Computed values

r2SCAN meta-GGA predicts that Fe3 Ta4 (No. 191) (remark: metallic, and in good metals electrons carry most of the heat) has a bulk over shear modulus of 1.87, a longitudinal sound speed of 4.91 km/s, a transverse sound speed of 2.74 km/s, a mean sound speed of 3.05 km/s, a Debye temperature of 369 K and a minimum lattice thermal conductivity of 0.95 W/(m K).
r2SCAN meta-GGA predicts that bismuth indate (No. 33) has a bulk over shear modulus of 2.18, a longitudinal sound speed of 4.41 km/s, a transverse sound speed of 2.35 km/s, a mean sound speed of 2.63 km/s, a Debye temperature of 323 K and a minimum lattice thermal conductivity of 0.87 W/(m K).
r2SCAN meta-GGA gives Mn2 Pd3 (No. 139) (remark: metallic, and in good metals electrons carry most of the heat) a bulk over shear modulus of 2.34, a longitudinal sound speed of 4.90 km/s, a transverse sound speed of 2.56 km/s, a mean sound speed of 2.86 km/s, a Debye temperature of 347 K and a minimum lattice thermal conductivity of 0.93 W/(m K).
r2SCAN meta-GGA gives Ni4 P2 Ti1 (No. 136) (remark: metallic, and in good metals electrons carry most of the heat) a bulk over shear modulus of 2.66, a longitudinal sound speed of 6.64 km/s, a transverse sound speed of 3.32 km/s, a mean sound speed of 3.73 km/s, a Debye temperature of 491 K and a minimum lattice thermal conductivity of 1.4 W/(m K).
r2SCAN meta-GGA gives B1 Pt2 Sc1 (No. 180) (remark: metallic, and in good metals electrons carry most of the heat) a bulk over shear modulus of 3.61, a longitudinal sound speed of 4.60 km/s, a transverse sound speed of 2.07 km/s, a mean sound speed of 2.33 km/s, a Debye temperature of 281 K and a minimum lattice thermal conductivity of 0.80 W/(m K).
r2SCAN+rVV10 predicts that Au1 In1 Se2 (No. 113) has a bulk over shear modulus of 2.86, a longitudinal sound speed of 2.49 km/s, a transverse sound speed of 1.22 km/s, a mean sound speed of 1.37 km/s, a Debye temperature of 136 K and a minimum lattice thermal conductivity of 0.31 W/(m K).
r2SCAN meta-GGA predicts that Ag2 F11 Sr1 (No. 140) has a bulk over shear modulus of 2.35, a longitudinal sound speed of 4.27 km/s, a transverse sound speed of 2.22 km/s, a mean sound speed of 2.49 km/s, a Debye temperature of 297 K and a minimum lattice thermal conductivity of 0.78 W/(m K).
r2SCAN+rVV10 predicts that Au1 Ba1 Bi1 (No. 194) has a bulk over shear modulus of 1.80, a longitudinal sound speed of 2.95 km/s, a transverse sound speed of 1.67 km/s, a mean sound speed of 1.86 km/s, a Debye temperature of 174 K and a minimum lattice thermal conductivity of 0.35 W/(m K).
r2SCAN meta-GGA predicts that La1 S4 Y2 (No. 63) (remark: metallic, and in good metals electrons carry most of the heat) has a bulk over shear modulus of 2.02, a longitudinal sound speed of 5.45 km/s, a transverse sound speed of 2.98 km/s, a mean sound speed of 3.32 km/s, a Debye temperature of 342 K and a minimum lattice thermal conductivity of 0.76 W/(m K).
r2SCAN meta-GGA predicts that Al3 Au1 Sr2 (No. 69) (remark: metallic, and in good metals electrons carry most of the heat) has a bulk over shear modulus of 1.82, a longitudinal sound speed of 4.01 km/s, a transverse sound speed of 2.26 km/s, a mean sound speed of 2.51 km/s, a Debye temperature of 250 K and a minimum lattice thermal conductivity of 0.53 W/(m K).
r2SCAN meta-GGA gives CuF3 (Im-3) a bulk over shear modulus of 1.37, a longitudinal sound speed of 5.35 km/s, a transverse sound speed of 3.25 km/s, a mean sound speed of 3.59 km/s, a Debye temperature of 472 K and a minimum lattice thermal conductivity of 1.3 W/(m K).
r2SCAN+rVV10 gives C8H12Br2O (No. 2) a bulk over shear modulus of 2.04, a longitudinal sound speed of 3.04 km/s, a transverse sound speed of 1.66 km/s, a mean sound speed of 1.85 km/s, a Debye temperature of 261 K and a minimum lattice thermal conductivity of 0.79 W/(m K).
r2SCAN meta-GGA gives Y4Ru2In5 (P2/m) (remark: metallic, and in good metals electrons carry most of the heat) a bulk over shear modulus of 2.85, a longitudinal sound speed of 3.60 km/s, a transverse sound speed of 1.76 km/s, a mean sound speed of 1.98 km/s, a Debye temperature of 204 K and a minimum lattice thermal conductivity of 0.47 W/(m K).
r2SCAN meta-GGA predicts that Ag2 Au1 Ba8 Ir1 (No. 10) (remark: metallic, and in good metals electrons carry most of the heat) has a bulk over shear modulus of 2.29, a longitudinal sound speed of 2.29 km/s, a transverse sound speed of 1.20 km/s, a mean sound speed of 1.34 km/s, a Debye temperature of 110 K and a minimum lattice thermal conductivity of 0.20 W/(m K).
r2SCAN+rVV10 predicts that RbAgCu2Cl4 (I222) has a bulk over shear modulus of 2.65, a longitudinal sound speed of 2.66 km/s, a transverse sound speed of 1.33 km/s, a mean sound speed of 1.49 km/s, a Debye temperature of 152 K and a minimum lattice thermal conductivity of 0.35 W/(m K).
r2SCAN meta-GGA predicts that AgAuF6 (R-3) has a bulk over shear modulus of 1.12, a longitudinal sound speed of 1.89 km/s, a transverse sound speed of 1.20 km/s, a mean sound speed of 1.32 km/s, a Debye temperature of 154 K and a minimum lattice thermal conductivity of 0.36 W/(m K).